First-principles data

According to r²SCAN+rVV10, C17H12ClNO [P-1] has an electron mass (at 14° from b) of 6.1 m_e, an electron mass (at 17° from the normal to the bc plane) of 12 m_e and an electron mass (at 11° from c) of 28 m_e.
According to r²SCAN+rVV10, NiAlAsSe [Pmmn] has a volume of 20.9 Å³/atom.
According to DFT-PBEsol, U2NiZnSn2 [P-6m2, No. 187] has a density of states within about 0.2 eV of the Fermi level of 1.446 states/eV per atom, a spin polarisation near the Fermi level of 34.67 % and a largest spin moment on one atom of 1.842 μB.
At the DFT (r2SCAN) level, YMgRhPt [F-43m, No. 216] shows a formation energy of -0.88 eV/atom.
According to r²SCAN+rVV10, I-42d CuGaTe2(110) on Aea2 Si2CN4(100) has a work of separation of 0.81 J/m², a shortest distance across of 1.91 Å and an interface dipole of -0.71 eV.
According to DFT (r2SCAN), an I dopant on a Te site (site 2 of 2) in Cd5SeTe4 [Cm, No. 8] (substituted fraction x = 1/12) has a lattice constant a of 7.982 Å, a lattice constant b of 23.09 Å, a lattice constant c of 4.608 Å, a mean distance from the doped site to its 4 nearest neighbours of 3.095 Å and a change in volume per atom of 2.199 %.
At the DFT (r2SCAN) level, Ca2MnAlO5 [Ima2] shows a density of 3.75 g/cm³, an energy above competing phases of 0 meV/atom, a cohesive energy of 5.78 eV/atom and a states at Fermi level of 0.07 per eV per atom.
At the DFT (r2SCAN) level, Y3Co2Ge3 [Cmcm, No. 63] shows a mean Bader charge (Y) of 1.61 e, a mean Bader charge (Co) of -0.57 e and a mean Bader charge (Ge) of -1.23 e.
At the hybrid DFT (HSE06) level, K3Cd2Cl7 [I4/mmm] shows a calculated band gap of 3.95 eV.
At the DFT (r2SCAN) level, SrPtNpO6 [P-31c, No. 163] shows a hole mass (in the ab plane) of 2.1 m_e and a hole mass (along c) of 2.2 m_e.
At the HSE06 + SOC level, n-type carriers in BaAg2GeSeS3 [P1, No. 1] shows a highest power factor over relaxation time (with a coefficient of at least 100 microvolt per K, 300 K) of 4.2 ×10¹⁰ W/(m K² s).
At the DFT (r2SCAN) level, a Hg dopant on a Ga site in Co3GaAl2 [P4/mmm, No. 123] (substituted fraction x = 1/4) shows a substitution energy of 2.45 eV.
According to r²SCAN+U, Nd2CoPtO6 [P2_1/c, No. 14] has a rms displacement along one axis at 0 K (Nd) of 0.032 Å, a rms displacement along one axis at 0 K (Co) of 0.039 Å, a rms displacement along one axis at 0 K (Pt) of 0.025 Å and a rms displacement along one axis at 0 K (O) of 0.055 Å.
According to hybrid DFT (HSE06), K2AuTeO6 [C2/m] has a sizes of the largest moments within atomic spheres (O) of 0.18 μB and a sizes of the largest moments within atomic spheres (Au) of 0.11 μB.
According to DFT (r2SCAN), Pb5SnTe6 [P-3m1, No. 164] has a formation energy of -0.47 eV/atom.
According to DFT (r2SCAN), RbLa9Ir4O24 [I4/m, No. 87] (remark: may be too low, without LO-TO splitting) has a highest phonon frequency of 709 cm-1.